We ran r2SCAN on GeMnNb [P-62m, hexagonal] and found that its ρ is 7.92 g/cm³, its energy relative to the most stable decomposition products is -58 meV/atom, its cohesive energy E<sub>c</sub> is 4.94 eV per atom and its density of states at the Fermi level is 0.57 per eV per atom. When amorphous 83TiO<sub>2</sub>·14Nb<sub>2</sub>O<sub>5</sub>·2.9La<sub>2</sub>O<sub>3</sub> is calculated with r²SCAN+rVV10 (remark: a learned potential made the glass), the mass density is 4.286 g/cm³, the Young's modulus (Y) is 111.204 GPa, the ⟨CN_cation⟩ is 5.778, the average bond length d<sub>avg</sub> is 1.993 Å and the formation energy per atom is -3.213 eV per atom. When Rb2CrO3 [C2/c] is calculated with r2SCAN, the ρ is 4.41 g/cm³, the energy relative to the most stable decomposition products is 13 meV/atom and the cohesive energy E<sub>c</sub> is 4.26 eV per atom. When NaO<sub>3</sub> (sodium ozonide) [Imm2, orthorhombic] is calculated with r2SCAN, the ρ is 2.28 g/cm³, the energy relative to the most stable decomposition products is 32 meV/atom and the cohesive energy E<sub>c</sub> is 3.02 eV per atom. We ran r2SCAN on Ba<sub>2</sub>O<sub>3</sub>Zn [Imm2, orthorhombic] and found that its ρ is 6.08 g/cm³, its energy relative to the most stable decomposition products is 121 meV/atom and its cohesive energy E<sub>c</sub> is 4.68 eV per atom. We ran r2SCAN on NaTaWN4 [P-1] and found that its ρ is 7.90 g/cm³, its energy relative to the most stable decomposition products is 26 meV/atom and its cohesive energy E<sub>c</sub> is 5.98 eV per atom. We ran r2SCAN on SSc<sub>2</sub>Zn [P6<sub>3</sub>/mmc, hexagonal] and found that its ρ is 4.02 g/cm³, its energy relative to the most stable decomposition products is 141 meV/atom, its cohesive energy E<sub>c</sub> is 4.24 eV per atom and its density of states at the Fermi level is 0.68 per eV per atom. When LaNi<sub>2</sub>Si [Cmcm, orthorhombic] is calculated with r2SCAN, the ρ is 6.87 g/cm³, the energy relative to the most stable decomposition products is 40 meV/atom, the cohesive energy E<sub>c</sub> is 5.10 eV per atom and the density of states at the Fermi level is 0.67 per eV per atom.